Within DFT (r2SCAN), PtCo3Zr2 (R-3m) is found to have a resistivity–mean free path product along the worst axis of 16.3 ×10⁻¹⁶ Ω m² and a degree of transport spin polarisation of 14 %. Within hybrid DFT (HSE06), ordered BaTe0.75S0.25 (Pmmm) is found to have a theoretical E_gap of 2.27 eV. Al on Zn's site in ZnTa2O6 (P42/mnm) was studied in r2SCAN with HSE06 band edges, where its ZPL position for hole capture by a center of charge 0 equals 3.84 eV, its Franck–Condon relaxation energy on hole trapping by the 0 charge state equals 0.99 eV, its mean phonon energy of the q → q + 1 hole-capture transition with q = 0 equals 67 meV, its lower bound on the Huang–Rhys factor S for hole capture in charge state 0 equals 14.7, its classical energy barrier for hole capture by multiphonon emission at charge 0 equals 2.07 eV and its photoluminescence peak energy for radiative recombination of a valence-band hole with the defect in charge state 0 equals 2.85 eV. a-Si-Al-O-N (cation ratio Si:Al = 86:14, N/(N+O) = 0.81) was studied in r2SCAN+rVV10 (remark: a learned potential made the glass), where its density equals 2.994 g cm⁻³, its Young's modulus equals 215.435 GPa, its average cation coordination number equals 4.047, its bond length (mean) equals 1.744 Å and its formation energy equals -1.416 eV atom⁻¹. Within DFT (r2SCAN), Gd3BiO3 (C2/m) is found to have an average net Bader charge per Gd atom of 1.95 e, an average net Bader charge per Bi atom of -1.60 e and an average net Bader charge per O atom of -1.42 e. Within r2SCAN with hybrid band edges, an a-Si0.6Zr0.4O2/Ge gate stack (remark: a learned potential made the glass; this method failed its lab check) is found to have a conduction band offset (barrier for electrons) of 3.437 eV and a valence band offset (barrier for holes) of 3.695 eV. Ti3GeN2 (P63/mmc) was studied in DFT (r2SCAN), where its ε2^inter(3 eV) equals 9.2 and its ε2^inter(5 eV) equals 8.0. Antimony on the ruthenium site in CsCl-type RuV (1/16 substitution) was studied in DFT-PBEsol, where its density of states N(E) averaged over approximately EF ± 0.4 eV equals 1.387 states/eV per atom. BaY5Bi6 (C2/m) was studied in r2SCAN+rVV10, where its D(EF) with spin-orbit interaction equals 0.25 per eV per atom. Zn2AuNi6 (C2/m) was studied in r2SCAN with spin–orbit coupling, where its anisotropy field Ba equals 3.9 T, its dimensionless magnetic hardness (κ) equals 2.66 and its spin-only magnetisation equals 0.28 T. La2Pd5Zn5 (Pmmm) was studied in DFT (r2SCAN), where its resistivity–mean free path product along the worst axis equals 20.6 ×10⁻¹⁶ Ω m². HfRb2I5Br (I4mm) was studied in r2SCAN+rVV10, where its conduction-band effective mass parallel to the ab plane equals 0.76 mₑ. AlNi18O38 (P-3) was studied in DFT (r2SCAN), where its rigidity modulus equals 43 GPa and its Young's modulus equals 106 GPa. Within DFT (r2SCAN), Al5Ag38Ta8Sc29 (P4/mmm) is found to have a formation energy from the elements of -0.27 eV atom⁻¹. C2/m Nb6C5(11-1) on Fm-3m SrS(100) was studied in r2SCAN+rVV10 (remark: this method failed a lab check: work of separation), where its work of separation equals 1.13 J/m2. Within r2SCAN+rVV10 with HSE06 band edges, interstitial Ga in AgGaTe2 (I-42d) is found to have a transition level ε(+1/0) measured from the VBM of 1.24 eV and a transition level ε(+1/0) measured down from the CBM of 0.01 eV.